Calculations on GeSSe [#156] with r2SCAN+rVV10 yield a unit cell volume (Z = 1) of 64.17 Å³.
Calculations on LaPt₂CdIn [#119] with DFT (PBEsol) yield a unit-cell volume (Z = 2) of 216.8 Å³.
Calculations on PdPtBr4 [Pc] with DFT (PBEsol) yield a unit cell volume (Z = 2) of 322.3 Å³.
Calculations on lukkulaisvaaraite (Ag₂Pd₁₄Te₉) with DFT (PBEsol) yield a unit cell volume (50 atoms) of 940.0 Å³.
Calculations on YbOs₂Si₂ [#139] with r2SCAN meta-GGA yield a volume of the conventional unit cell (10 atoms) of 166.3 Å³.
Calculations on NaScS₂ [#164] with vdW-DF-C09 yield a volume of the conventional unit cell (Z = 1) of 80.02 Å³.
Calculations on Ta2Nb2CrN5 [C2/m] with SevenNet-l3i5 (machine-learned potential) yield a conventional cell volume (Z = 2) of 209.4 Å³ and a volume per atom of 10.47 Å³.
With r2SCAN meta-GGA, we obtain for sodalite-type Na₄Ga₃Ge₃O₁₂Cl a unit cell volume (46 atoms) of 757.6 Å³.
Calculations on WMo [Cmmm] with CHGNet 0.3.0 (machine-learned potential) yield a cell volume V (4 atoms) of 64.31 Å³.
With PET-OMAD-S (machine-learned potential), we obtain for Al₃GaN₄ [#215] a cell volume of 85.69 Å³ and a number of formula units Z of 1.
With DFT (PBEsol), we obtain for SnGeS₄ [#65] a cell volume V of 256.0 Å³ and a number of atoms in the cell of 12.
With r2SCAN meta-GGA, we obtain for Rb₂CuP [#63] a conventional cell volume of 467.7 Å³ and a number of atoms in the cell of 16.